rhombohedral RbNdS2(10-14) on a cubic PbTe(110) substrate | r2SCAN+rVV10 with HSE06 band edges (remark: 4f levels left out) | valence offset (film less substrate): -1.47 eV | conduction offset (film less substrate): 1.22 eV
cubic BaO(100) on a cubic K2Se(110) substrate, lattice match 2 | r2SCAN+rVV10 with HSE06 band edges | valence offset (film less substrate): -0.113 eV | conduction offset (film less substrate): 0.153 eV
trigonal Te(10-10) on a hexagonal SrAs(10-10) substrate | r2SCAN+rVV10 with HSE06 band edges | valence offset (film less substrate): 0.354 eV | conduction offset (film less substrate): 0.194 eV
orthorhombic MgB4(100) on a rhombohedral GaBO3(10-14) substrate | r2SCAN+rVV10 with HSE06 band edges | valence offset (film less substrate): 5.69 eV | conduction offset (film less substrate): 0.0549 eV
InSe(0001) (P6_3/mmc) on an anticotunnite Cs2S(101) substrate | r2SCAN+rVV10 with HSE06 band edges | valence offset (film less substrate): -0.977 eV | conduction offset (film less substrate): -3.07 eV
rhombohedral Bi2Te3(0001) on a tetragonal WO3(001) substrate | r2SCAN+rVV10 with HSE06 band edges | valence offset (film less substrate): 1.75 eV
tetragonal SnO(001) on a eulytine-type Bi4Ge3O12(100) substrate | r2SCAN+rVV10 with HSE06 band edges | valence offset (film less substrate): 3.00 eV
cubic K2PtCl6(111) on a hexagonal BeO(10-10) substrate | r2SCAN+rVV10 with HSE06 band edges | valence offset (film less substrate): 0.701 eV | conduction offset (film less substrate): -5.97 eV